Computed values

[r2SCAN+U] LiNi2FeO4 (Cmmm): magnetic moment = 5.00 μB/formula unit
[DFT (r2SCAN)] RuCoSi2 (P21) (remark: other calculations of this phase find no net moment): total spin moment = 1.00 μB per formula unit
[DFT (r2SCAN)] Zn3CoTaN4 (Pnma): net moment per formula unit = 0.00 μB
[DFT (r2SCAN)] MgCo₆SbAs₃ (P6̄m2, No. 187): net magnetic moment = 0.00 μB/formula unit
[vdW-DF-C09] VCdI₄ (C2/m, No. 12) (remark: other calculations of this phase find no net moment): magnetic moment per formula unit = 2.98 μB
[vdW-DF-C09] KLaFeTaO6 (F-43m) (remark: another spin order may be lower): magnetic moment per formula unit = 4.71 μB
[DFT (PBEsol)] Cr₂Te₃ (chromium(III) telluride) (R3̄, No. 148): net magnetic moment per formula unit = 0.11 μB
[DFT (r2SCAN)] Ti₂PtCuGa₂ (P6̄m2, No. 187): total spin moment = 1.64 μB per formula unit
[r2SCAN+rVV10] KLu₂CuSe₄ (Cmcm, No. 63): magnetic moment = 0.00 μB/formula unit
[HSE06+D3] Cu3NbTe2S2 (Cmm2): net moment = 0.00 μB per formula unit
[DFT (r2SCAN)] KI₃Cl₂ (P2₁/m, No. 11): net magnetic moment = 0.00 μB per formula unit
[HSE06+D3] spinel zinc aluminum selenide: net moment per formula unit = 0.00 μB
[DFT (r2SCAN)] LiO₂ (lithium superoxide) (R3̄m, No. 166) (remark: the magnetic order is undecided): magnetic moment = 0.00 μB per formula unit
[DFT (r2SCAN)] Pd₉Cu₇ (Pm3̄m, No. 221): net magnetic moment = 0.00 μB/formula unit
[DFT (r2SCAN)] Sn₅Se₇ (C2/m, No. 12): magnetic moment = 0.00 μB/formula unit
[DFT (r2SCAN)] Zr₄SnS₈ (R3̄m, No. 166): net moment per formula unit = 0.00 μB
[hybrid DFT (HSE06)] Sr₃NiO₄ (Pm3̄m, No. 221) (remark: not the ground state): net magnetic moment = 2.0 μB/formula unit
[hybrid DFT (HSE06)] Sr₃Ga₂O₅Cl₂ (I4/mmm, No. 139): net moment per formula unit = 0.00 μB
[DFT (r2SCAN)] LuBr₂F (Immm, No. 71): total spin moment = 0.00 μB per formula unit
[sX-LDA] Ba4ZnCuO6 (C2/m) (remark: another spin order may be lower): magnetic moment = 1.00 μB per formula unit
[DFT (r2SCAN)] LiAlO2 (P2/m): net moment = 0.00 μB/formula unit
[DFT (PBEsol)] Cu₃Al (I4/mmm, No. 139): total magnetic moment = 0.00 μB per formula unit
[r2SCAN+rVV10] GaSb₃O₆(PO₄)₂ (R3̄m, No. 166): net magnetic moment = 0.00 μB/formula unit
[DFT (PBEsol)] TiCr₃S₆ (R3, No. 146) (remark: another spin order may be lower): net moment = 2.0 μB/formula unit
[DFT (PBE)] MnN (Fm-3m) (remark: other calculations of this phase find no net moment): total spin moment = 2.66 μB per formula unit
[DFT (r2SCAN)] In₇Ga₈Al₁₆IrO₄₈ (P1, No. 1): total spin moment = 0.00 μB/formula unit
[HSE06+D3] ZrAsS (P4/nmm, No. 129): total magnetic moment = 0.00 μB/formula unit
[DFT (r2SCAN)] TaRe₂B (Cmcm, No. 63): magnetic moment = 0.00 μB per formula unit
[r2SCAN+U] Cs₂TlPu₃O₁₂ (C2/m, No. 12): total spin moment per formula unit = 5.00 μB
[DFT (r2SCAN)] HgNbO₃ (P2₁/c, No. 14): net moment = 0.00 μB/formula unit
[DFT (r2SCAN)] Co3Pt4Cu (P4/mmm): magnetic moment per formula unit = 7.60 μB
[DFT (r2SCAN)] Zr₂RhCu (P2₁/m, No. 11): magnetic moment per formula unit = 0.00 μB